vertical MoₓW₁₋ₓTe₂ (x = 0.75)/MoSTe heterostructure of monolayers
functional: r2SCAN+rVV10
binding energy per unit area: 17.45 meV/Å^2
d_int: 3.94 Å
interface dipole: 0.046 eV

vertical In2Se3-oct/SiH heterostructure of monolayers
functional: r2SCAN+rVV10
remark: unreliable, as it has next to no gap
binding energy per unit area: 8.30 meV/Å^2
d_int: 2.72 Å
interface dipole: 0.205 eV

vertical HfS₂/ZrNI heterostructure of monolayers
functional: r2SCAN+rVV10
binding energy per unit area: 14.5 meV/Å^2
d_int: 3.58 Å
interface dipole: 0.0833 eV

vertical LaOI/MoTe₂ heterostructure of monolayers
functional: r2SCAN+rVV10
binding energy per unit area: 12.6 meV/Å^2
d_int: 3.91 Å
interface dipole: -0.0769 eV

vertical Bi₂Te₂S/PdS₂ heterostructure of monolayers
functional: r2SCAN+rVV10
binding energy per unit area: 15.24 meV/Å^2
d_int: 3.315 Å
interface dipole: -0.029 eV

Mo0.25W0.75S2 on HfS2
functional: r2SCAN+rVV10
binding energy per unit area: 15.9 meV/Å^2
d_int: 3.34 Å
interface dipole: -0.0360 eV

SnS2 on MoTe2
functional: r2SCAN+rVV10
remark: unreliable, as it has next to no gap
binding energy per unit area: 14.56 meV/Å^2
d_int: 3.648 Å
interface dipole: 0.053 eV

vertical YOI/ZrNBr heterostructure of monolayers
functional: r2SCAN+rVV10
binding energy per unit area: 11.8 meV/Å^2
d_int: 3.71 Å
interface dipole: 0.00743 eV

ZnPS3 on GaGeTe
functional: r2SCAN+rVV10
binding energy per unit area: 12.9 meV/Å^2
d_int: 3.69 Å
interface dipole: -0.0255 eV

vertical MoS₂/MoₓW₁₋ₓSe₂ (x = 0.75) heterostructure of monolayers
functional: r2SCAN+rVV10
binding energy per unit area: 17.5 meV/Å^2
d_int: 3.48 Å
interface dipole: 0.0241 eV

MoSe2 on GaS
functional: r2SCAN+rVV10
binding energy per unit area: 14.68 meV/Å^2
d_int: 3.512 Å
interface dipole: 0.038 eV

vertical MoₓW₁₋ₓS₂ (x = 0.75)/WS₂ heterostructure of monolayers
functional: r2SCAN+rVV10
binding energy per unit area: 17.95 meV/Å^2
d_int: 3.397 Å
interface dipole: 0.028 eV